When substitutional Be on the Al site (Be_Al) in normal spinel magnesium aluminium oxide is calculated with DFT-HSE06, the emission width at 300 K (electron capture at charge 0) is 0.81 eV.
We ran r2SCAN with HSE06 band edges on substitutional C on the N site (C_N) in ScY5N6 in C2/m, no. 12 (Wyckoff position 8j (0.24, 0.34, 0.75)) and found that its emission width at 300 K (hole capture at charge -1) is 0.38 eV.
When Te on Cd's site in Mg3CdTe4 in P-4m2 is calculated with r2SCAN+rVV10 with HSE06 band edges, the emission width at 300 K (hole capture at charge -1) is 0.51 eV.
When substitutional Mg on the Y site (Mg_Y) in Gd2S3-type yttrium sesquioxide (Wyckoff 4c, x = 0.18, y = 0.25, z = 0.2) is calculated with r2SCAN with HSE06 band edges, the emission width at 300 K (electron capture at charge 0) is 0.74 eV.
When substitutional Ni on the Zn site (Ni_Zn) in Zn3CaO4 in Cm, no. 8 (site at 0.24 0 0.89, multiplicity 2, Wyckoff letter a) is calculated with r2SCAN with HSE06 band edges (remark: further charges may be stable), the emission width at 300 K (hole capture at charge 0) is 0.51 eV.
We ran r2SCAN with HSE06 band edges on an O monovacancy (V_O) in ordered Mg0.75Zn0.25O in Pm-3m, no. 221 (crystallographic site 3d, (x, y, z) = (0.5, 0, 0)) (remark: further charges may be stable) and found that its emission width at 300 K (electron capture at charge +2) is 0.66 eV.
When substitutional W on the Nb site (W_Nb) in wolframite-type scandium orthoniobate in P2/c, no. 13 is calculated with DFT-HSE06, the emission width at 300 K (hole capture at charge 0) is 0.72 eV.
We ran r2SCAN+rVV10 with HSE06 band edges on S on O's site in α-V2O5 in Pmmn (site 4e at 0.25 0.1 0.49) (remark: further charges may be stable) and found that its emission width at 300 K (hole capture at charge 0) is 0.58 eV.
We ran DD-RSH-CAM on an Al interstitial (Al_i) in ceria (ceric oxide) in Fm-3m, no. 225 and found that its emission width at 300 K (hole capture at charge +2) is 0.67 eV.
When an O monovacancy (V_O) in Bi2TeO6 in P21/c, no. 14 (Wyck. 4e, frac. coords [0.14, 0.09, 0.22]) is calculated with r2SCAN with HSE06 band edges (remark: further charges may be stable), the emission width at 300 K (electron capture at charge +2) is 0.72 eV.
We ran r2SCAN with HSE06 band edges on substitutional La on the Ca site (La_Ca) in ZrCa2O4 in Pbam, no. 55 (remark: further charges may be stable) and found that its emission width at 300 K (hole capture at charge 0) is 0.65 eV.
When substitutional Zr on the Y site (Zr_Y) in Sc3YO6 in P21/m, no. 11 is calculated with r2SCAN with HSE06 band edges (remark: further charges may be stable), the emission width at 300 K (hole capture at charge 0) is 0.59 eV.
We ran r2SCAN with HSE06 band edges on substitutional Mg on the Al site (Mg_Al) in Al4Sc2Sr6O15 in C2, no. 5 (Wyckoff 4c, x = 0.19, y = 0.04, z = 0.76) (remark: further charges may be stable) and found that its emission width at 300 K (electron capture at charge 0) is 0.74 eV.
We ran r2SCAN with HSE06 band edges on substitutional Be on the B site (Be_B) in Sr2BN2F in Pnma, no. 62 and found that its emission width at 300 K (electron capture at charge 0) is 0.52 eV.
When substitutional Mg on the Al site (Mg_Al) in β-Al2Ca3N4 is calculated with r2SCAN with HSE06 band edges (remark: further charges may be stable), the emission width at 300 K (electron capture at charge 0) is 0.50 eV.
We ran DD-RSH-CAM on substitutional Li on the Mg site (Li_Mg) in clinoenstatite (magnesium metasilicate) in P21/c, no. 14 (Wyck. 4e, frac. coords [0.24, 0.01, 0.46]) (remark: further charges may be stable) and found that its emission width at 300 K (electron capture at charge 0) is 0.93 eV.
When a Zn-on-Sr antisite defect (Zn_Sr) in double perovskite MoZnSr2O6 in I4/m, no. 87 is calculated with r2SCAN with HSE06 band edges, the emission width at 300 K (electron capture at charge +3) is 0.79 eV.